First-principles data

- rubidium potassium thallium iodide (Rb₂KTlI₄) (P2/m), +1.2% strain applied along the [100] axis: rev-vdW-DF2 V/N 46.9 Å³/atom